DFT results

| compound | symmetry | case | theory | result |
|---|---|---|---|---|
| Mg3Ga2S6 | R-3m | - | r2SCAN+rVV10, harmonic | ratio of the lowest phonon gap's upper edge to its lower (1 if there is no gap) by r2SCAN 1.04; zero-point energy by r2SCAN 43.5 meV per atom; vibrational entropy at 298 K by r2SCAN 286 J/(mol K) |
| BaBi2Ta2O9 | Fmm2 | - | r2SCAN, harmonic | ratio of the lowest phonon gap's upper edge to its lower (1 if there is no gap) by r2SCAN 1.01; zero-point energy by r2SCAN 57.5 meV per atom; vibrational entropy at 298 K by r2SCAN 342 J/(mol K) |
| Ti2Sn3O10 | Cmm2 | - | r2SCAN, harmonic | ratio of the lowest phonon gap's upper edge to its lower (1 if there is no gap) by r2SCAN 1; zero-point energy by r2SCAN 71.2 meV per atom; vibrational entropy at 298 K by r2SCAN 258 J/(mol K) |
| Cs2Ca5ClF11 | Cmmm | - | r2SCAN, harmonic | ratio of the lowest phonon gap's upper edge to its lower (1 if there is no gap) by r2SCAN 1; zero-point energy by r2SCAN 41.0 meV per atom; vibrational entropy at 298 K by r2SCAN 534 J/(mol K) |
| Cs2MgTiMo4O16 | P-1 | - | r2SCAN, harmonic | ratio of the lowest phonon gap's upper edge to its lower (1 if there is no gap) by r2SCAN 1.51; zero-point energy by r2SCAN 67.4 meV per atom; vibrational entropy at 298 K by r2SCAN 600 J/(mol K) |
| PrNiC2 | Amm2 | element: Ni | r2SCAN, harmonic | ratio of the lowest phonon gap's upper edge to its lower (1 if there is no gap) by r2SCAN 1.02; zero-point energy by r2SCAN 69.3 meV per atom; vibrational entropy at 298 K by r2SCAN 87.2 J/(mol K); mean frequency of Ni's vibrations by r2SCAN 218 cm⁻¹; mean force constant of Ni by r2SCAN 196 N/m; root-mean-square displacement of Ni along one axis at 0 K by r2SCAN 0.0392 Å |
| Ba3GeO | R-3c | - | r2SCAN+rVV10, harmonic | ratio of the lowest phonon gap's upper edge to its lower (1 if there is no gap) by r2SCAN 1.18; zero-point energy by r2SCAN 21.6 meV per atom; vibrational entropy at 298 K by r2SCAN 227.0 J/(mol K) |
| ReRu2GaGe4 | P-4n2 | - | r2SCAN, harmonic | ratio of the lowest phonon gap's upper edge to its lower (1 if there is no gap) by r2SCAN 1; zero-point energy by r2SCAN 34.4 meV per atom; vibrational entropy at 298 K by r2SCAN 247.2 J/(mol K) |